Sr2GaSi in Amm2 by r2SCAN -> states at the Fermi level per eV per atom of its element (Sr 4d) 0.35, states at the Fermi level per eV per atom of its element (Ga 4s) 0.010, states at the Fermi level per eV per atom of its element (Ga 4p) 0.52, states at the Fermi level per eV per atom of its element (Si 3p) 0.20
NiSnSe4 in C2/m by r2SCAN+rVV10 -> states at the Fermi level per eV per atom of its element (Ni 3d) 0.19, states at the Fermi level per eV per atom of its element (Sn 5s) 0.004, states at the Fermi level per eV per atom of its element (Sn 5p) 0.012, states at the Fermi level per eV per atom of its element (Se 4p) 0.091
Mg2Ag6Zn in P4_2/mnm by r2SCAN -> states at the Fermi level per eV per atom of its element (Ag 4d) 0.028, states at the Fermi level per eV per atom of its element (Zn 3d) 0.004
SrZnGe in P6_3/mmc by r2SCAN -> states at the Fermi level per eV per atom of its element (Sr 4d) 0.24, states at the Fermi level per eV per atom of its element (Zn 3d) 0.003, states at the Fermi level per eV per atom of its element (Ge 4s) 0.001, states at the Fermi level per eV per atom of its element (Ge 4p) 0.086
Sr2InBi4 in P-4m2 by r2SCAN+rVV10 -> states at the Fermi level per eV per atom of its element (Sr 4d) 0.39, states at the Fermi level per eV per atom of its element (In 5s) 0.007, states at the Fermi level per eV per atom of its element (In 5p) 0.061, states at the Fermi level per eV per atom of its element (Bi 6s) 0.017, states at the Fermi level per eV per atom of its element (Bi 6p) 0.84
TiTa6Nb5 in Immm by r2SCAN -> states at the Fermi level per eV per atom of its element (Ti 3d) 1.47, states at the Fermi level per eV per atom of its element (Ta 5d) 1.10, states at the Fermi level per eV per atom of its element (Nb 4d) 1.09
Ni5Pt3 in Cmmm by r2SCAN -> states at the Fermi level per eV per atom of its element (Ni 3d) 1.50, states at the Fermi level per eV per atom of its element (Pt 5d) 0.57
Sc6Co2Al in Immm by r2SCAN -> states at the Fermi level per eV per atom of its element (Sc 3d) 0.87, states at the Fermi level per eV per atom of its element (Co 3d) 0.47, states at the Fermi level per eV per atom of its element (Al 3p) 0.25
La2TiIr3P4 in P-4m2 by r2SCAN -> states at the Fermi level per eV per atom of its element (La 5d) 0.21, states at the Fermi level per eV per atom of its element (La 4f) 0.045, states at the Fermi level per eV per atom of its element (Ti 3d) 0.63, states at the Fermi level per eV per atom of its element (Ir 5d) 0.23, states at the Fermi level per eV per atom of its element (P 3p) 0.11
Ba2GaSi in Amm2 by r2SCAN -> states at the Fermi level per eV per atom of its element (Ba 5d) 0.52, states at the Fermi level per eV per atom of its element (Ga 4s) 0.018, states at the Fermi level per eV per atom of its element (Ga 4p) 0.59, states at the Fermi level per eV per atom of its element (Si 3p) 0.16
La6In5Sn in Immm by r2SCAN -> states at the Fermi level per eV per atom of its element (La 5d) 0.40, states at the Fermi level per eV per atom of its element (La 4f) 0.075, states at the Fermi level per eV per atom of its element (In 5s) 0.053, states at the Fermi level per eV per atom of its element (In 5p) 0.22, states at the Fermi level per eV per atom of its element (Sn 5s) 0.051, states at the Fermi level per eV per atom of its element (Sn 5p) 0.20
NiIr2Sn4 in R-3m by r2SCAN -> states at the Fermi level per eV per atom of its element (Ni 3d) 0.51, states at the Fermi level per eV per atom of its element (Ir 5d) 0.45, states at the Fermi level per eV per atom of its element (Sn 5s) 0.061, states at the Fermi level per eV per atom of its element (Sn 5p) 0.26
Ca6Ag5Zn in Cmmm by r2SCAN -> states at the Fermi level per eV per atom of its element (Ca 3d) 0.82, states at the Fermi level per eV per atom of its element (Ag 4d) 0.034, states at the Fermi level per eV per atom of its element (Zn 3d) 0.006
LaHf2Co9 in R-3m by r2SCAN -> states at the Fermi level per eV per atom of its element (La 5d) 0.45, states at the Fermi level per eV per atom of its element (La 4f) 0.10, states at the Fermi level per eV per atom of its element (Hf 5d) 0.59, states at the Fermi level per eV per atom of its element (Co 3d) 0.93
nickel nitride (Ni3N) in P6_322 by r2SCAN -> states at the Fermi level per eV per atom of its element (Ni 3d) 0.57, states at the Fermi level per eV per atom of its element (N 2p) 0.23
Sc3Ni8Ga in R3m by r2SCAN -> states at the Fermi level per eV per atom of its element (Sc 3d) 0.56, states at the Fermi level per eV per atom of its element (Ni 3d) 0.77, states at the Fermi level per eV per atom of its element (Ga 4s) 0.063, states at the Fermi level per eV per atom of its element (Ga 4p) 0.60
Ba3Pt4Zn7 in C2/m by r2SCAN -> states at the Fermi level per eV per atom of its element (Ba 5d) 0.59, states at the Fermi level per eV per atom of its element (Pt 5d) 0.18, states at the Fermi level per eV per atom of its element (Zn 3d) 0.007
V5Ru4Pt in P4/mmm by r2SCAN -> states at the Fermi level per eV per atom of its element (V 3d) 1.15, states at the Fermi level per eV per atom of its element (Ru 4d) 0.48, states at the Fermi level per eV per atom of its element (Pt 5d) 0.32
La4CuN in Pmmn by r2SCAN -> states at the Fermi level per eV per atom of its element (La 5d) 0.98, states at the Fermi level per eV per atom of its element (La 4f) 0.080, states at the Fermi level per eV per atom of its element (Cu 3d) 0.067, states at the Fermi level per eV per atom of its element (N 2p) 0.085
Cs3Bi2 in C2/c by r2SCAN+rVV10 -> states at the Fermi level per eV per atom of its element (Bi 6s) 0.002, states at the Fermi level per eV per atom of its element (Bi 6p) 1.27
In2Ga4Sn3 in C2/m by r2SCAN -> states at the Fermi level per eV per atom of its element (In 5s) 0.12, states at the Fermi level per eV per atom of its element (In 5p) 0.26, states at the Fermi level per eV per atom of its element (Ga 4s) 0.073, states at the Fermi level per eV per atom of its element (Ga 4p) 0.32, states at the Fermi level per eV per atom of its element (Sn 5s) 0.074, states at the Fermi level per eV per atom of its element (Sn 5p) 0.40
Ta12O29(PO4) in C2 by r2SCAN -> states at the Fermi level per eV per atom of its element (Ta 5d) 0.002, states at the Fermi level per eV per atom of its element (P 3p) 0.002, states at the Fermi level per eV per atom of its element (O 2p) 0.25
SmTe3 in Cmcm by r2SCAN+rVV10 -> states at the Fermi level per eV per atom of its element (Sm 5d) 0.034, states at the Fermi level per eV per atom of its element (Te 5s) 0.016, states at the Fermi level per eV per atom of its element (Te 5p) 0.23
K3HgPb4 in Pmmn by r2SCAN -> states at the Fermi level per eV per atom of its element (Hg 5d) 0.010, states at the Fermi level per eV per atom of its element (Pb 6s) 0.031, states at the Fermi level per eV per atom of its element (Pb 6p) 0.43
TaFe4Sn in F-43m by r2SCAN -> states at the Fermi level per eV per atom of its element (Ta 5d) 0.19, states at the Fermi level per eV per atom of its element (Fe 3d) 0.22, states at the Fermi level per eV per atom of its element (Sn 5s) 0.015, states at the Fermi level per eV per atom of its element (Sn 5p) 0.15
Y5GeSe4 in Immm by r2SCAN -> states at the Fermi level per eV per atom of its element (Y 4d) 0.62, states at the Fermi level per eV per atom of its element (Ge 4s) 0.005, states at the Fermi level per eV per atom of its element (Ge 4p) 0.14, states at the Fermi level per eV per atom of its element (Se 4p) 0.068
CeCo12B6 in R-3m by r2SCAN -> states at the Fermi level per eV per atom of its element (Ce 5d) 0.27, states at the Fermi level per eV per atom of its element (Ce 4f) 1.02, states at the Fermi level per eV per atom of its element (Co 3d) 0.51, states at the Fermi level per eV per atom of its element (B 2p) 0.15
Rh3Ga2Al2 in R-3m by r2SCAN -> states at the Fermi level per eV per atom of its element (Rh 4d) 0.59, states at the Fermi level per eV per atom of its element (Ga 4s) 0.034, states at the Fermi level per eV per atom of its element (Ga 4p) 0.37, states at the Fermi level per eV per atom of its element (Al 3p) 0.26
Ta3Nb4W in P4/mmm by r2SCAN -> states at the Fermi level per eV per atom of its element (Ta 5d) 1.06, states at the Fermi level per eV per atom of its element (Nb 4d) 1.00, states at the Fermi level per eV per atom of its element (W 5d) 0.72
Sr3Cu2Ga2 in Pbcm by r2SCAN -> states at the Fermi level per eV per atom of its element (Sr 4d) 0.48, states at the Fermi level per eV per atom of its element (Cu 3d) 0.12, states at the Fermi level per eV per atom of its element (Ga 4s) 0.019, states at the Fermi level per eV per atom of its element (Ga 4p) 0.81
Ti4ZnSnN2 in P-6m2 by r2SCAN -> states at the Fermi level per eV per atom of its element (Ti 3d) 0.92, states at the Fermi level per eV per atom of its element (Zn 3d) 0.020, states at the Fermi level per eV per atom of its element (Sn 5s) 0.034, states at the Fermi level per eV per atom of its element (Sn 5p) 0.23, states at the Fermi level per eV per atom of its element (N 2p) 0.052
La2Pd4GaAl in P-3m1 by r2SCAN -> states at the Fermi level per eV per atom of its element (La 5d) 0.60, states at the Fermi level per eV per atom of its element (La 4f) 0.087, states at the Fermi level per eV per atom of its element (Pd 4d) 0.16, states at the Fermi level per eV per atom of its element (Ga 4s) 0.045, states at the Fermi level per eV per atom of its element (Ga 4p) 0.62, states at the Fermi level per eV per atom of its element (Al 3p) 0.65